Computed values

BiSc$_5$Se$_4$ (Immm) was studied in r2SCAN, where its volume-normalised absorption cross-section of a small spherical particle in water over 400–700 nm equals 20 μm²/μm³ and its volume-normalised absorption cross-section of a small spherical particle in water over 700–1350 nm equals 18 μm²/μm³.

Within r2SCAN, L12 MnNi$_3$ is found to have a volume-normalised absorption cross-section of a small spherical particle in water over 400–700 nm of 10 μm²/μm³ and a volume-normalised absorption cross-section of a small spherical particle in water over 700–1350 nm of 5.9 μm²/μm³.

RhV$_2$S$_6$ (C2/m) was studied in r2SCAN+rVV10, where its volume-normalised absorption cross-section of a small spherical particle in water over 400–700 nm equals 11 μm²/μm³ and its volume-normalised absorption cross-section of a small spherical particle in water over 700–1350 nm equals 3.5 μm²/μm³.

BaAgIn$_2$Pb (I4mm) was studied in r2SCAN, where its volume-normalised absorption cross-section of a small spherical particle in water over 400–700 nm equals 14 μm²/μm³ and its volume-normalised absorption cross-section of a small spherical particle in water over 700–1350 nm equals 4.4 μm²/μm³.

Within r2SCAN, Mg$_2$PtGa (P6$_3$/mmc) is found to have a volume-normalised absorption cross-section of a small spherical particle in water over 400–700 nm of 19 μm²/μm³ and a volume-normalised absorption cross-section of a small spherical particle in water over 700–1350 nm of 4.6 μm²/μm³.

V$_8$Ru (I4/mmm) was studied in r2SCAN, where its volume-normalised absorption cross-section of a small spherical particle in water over 400–700 nm equals 9.4 μm²/μm³ and its volume-normalised absorption cross-section of a small spherical particle in water over 700–1350 nm equals 4.8 μm²/μm³.

La$_2$Ir$_3$Pd$_2$B$_4$ (Fmmm) was studied in r2SCAN, where its volume-normalised absorption cross-section of a small spherical particle in water over 400–700 nm equals 15 μm²/μm³ and its volume-normalised absorption cross-section of a small spherical particle in water over 700–1350 nm equals 6.2 μm²/μm³.

YRh2Ga (Fm-3m) was studied in r2SCAN, where its volume-normalised absorption cross-section of a small spherical particle in water over 400–700 nm equals 16 μm²/μm³ and its volume-normalised absorption cross-section of a small spherical particle in water over 700–1350 nm equals 4.4 μm²/μm³.

Within r2SCAN, CuInGa$_3$ (P2$_1$/m) is found to have a volume-normalised absorption cross-section of a small spherical particle in water over 400–700 nm of 5.2 μm²/μm³ and a volume-normalised absorption cross-section of a small spherical particle in water over 700–1350 nm of 1.4 μm²/μm³.

Within r2SCAN, NiCuP (F-43m) is found to have a volume-normalised absorption cross-section of a small spherical particle in water over 400–700 nm of 29 μm²/μm³ and a volume-normalised absorption cross-section of a small spherical particle in water over 700–1350 nm of 5.2 μm²/μm³.

Within r2SCAN, Ag$_2$Zn (P-3m1) is found to have a volume-normalised absorption cross-section of a small spherical particle in water over 400–700 nm of 28 μm²/μm³ and a volume-normalised absorption cross-section of a small spherical particle in water over 700–1350 nm of 1.6 μm²/μm³.

Within r2SCAN, HfNbZn (Amm2) is found to have a volume-normalised absorption cross-section of a small spherical particle in water over 400–700 nm of 12 μm²/μm³ and a volume-normalised absorption cross-section of a small spherical particle in water over 700–1350 nm of 4.8 μm²/μm³.

Pt2AgZn (R-3m) was studied in r2SCAN, where its volume-normalised absorption cross-section of a small spherical particle in water over 400–700 nm equals 23 μm²/μm³ and its volume-normalised absorption cross-section of a small spherical particle in water over 700–1350 nm equals 5.0 μm²/μm³.

HfZrBiAs (P-6m2) was studied in r2SCAN, where its volume-normalised absorption cross-section of a small spherical particle in water over 400–700 nm equals 11 μm²/μm³ and its volume-normalised absorption cross-section of a small spherical particle in water over 700–1350 nm equals 6.1 μm²/μm³.

Ca$_2$Ni$_2$Rh (Immm) was studied in r2SCAN, where its volume-normalised absorption cross-section of a small spherical particle in water over 400–700 nm equals 16 μm²/μm³ and its volume-normalised absorption cross-section of a small spherical particle in water over 700–1350 nm equals 5.2 μm²/μm³.

Y4O (Pm-3m) was studied in r2SCAN, where its volume-normalised absorption cross-section of a small spherical particle in water over 400–700 nm equals 24 μm²/μm³ and its volume-normalised absorption cross-section of a small spherical particle in water over 700–1350 nm equals 6.9 μm²/μm³.

Sr$_2$Pd$_3$InSb$_4$ (P-4m2) was studied in r2SCAN+rVV10, where its volume-normalised absorption cross-section of a small spherical particle in water over 400–700 nm equals 17 μm²/μm³ and its volume-normalised absorption cross-section of a small spherical particle in water over 700–1350 nm equals 8.3 μm²/μm³.

Ge2AsTe4 (C2/m) was studied in r2SCAN+rVV10, where its volume-normalised absorption cross-section of a small spherical particle in water over 400–700 nm equals 11 μm²/μm³ and its volume-normalised absorption cross-section of a small spherical particle in water over 700–1350 nm equals 3.1 μm²/μm³.

Mg$_2$IrPd (P4/mmm) was studied in r2SCAN, where its volume-normalised absorption cross-section of a small spherical particle in water over 400–700 nm equals 21 μm²/μm³ and its volume-normalised absorption cross-section of a small spherical particle in water over 700–1350 nm equals 5.6 μm²/μm³.

Within r2SCAN, BaCaLa$_2$Rh (P4/mmm) is found to have a volume-normalised absorption cross-section of a small spherical particle in water over 400–700 nm of 26 μm²/μm³ and a volume-normalised absorption cross-section of a small spherical particle in water over 700–1350 nm of 7.5 μm²/μm³.

Within r2SCAN, Sc$_2$HfAl$_9$ (P4/mmm) is found to have a volume-normalised absorption cross-section of a small spherical particle in water over 400–700 nm of 10 μm²/μm³ and a volume-normalised absorption cross-section of a small spherical particle in water over 700–1350 nm of 6.3 μm²/μm³.

SrCu5Ga2 (Immm) was studied in r2SCAN, where its volume-normalised absorption cross-section of a small spherical particle in water over 400–700 nm equals 27 μm²/μm³ and its volume-normalised absorption cross-section of a small spherical particle in water over 700–1350 nm equals 2.7 μm²/μm³.

Within r2SCAN, Zr4IrPd3 (Pm) is found to have a volume-normalised absorption cross-section of a small spherical particle in water over 400–700 nm of 14 μm²/μm³ and a volume-normalised absorption cross-section of a small spherical particle in water over 700–1350 nm of 5.4 μm²/μm³.

Ba$_2$AuIn$_4$Ge$_3$ (P-4m2) was studied in r2SCAN, where its volume-normalised absorption cross-section of a small spherical particle in water over 400–700 nm equals 15 μm²/μm³ and its volume-normalised absorption cross-section of a small spherical particle in water over 700–1350 nm equals 4.8 μm²/μm³.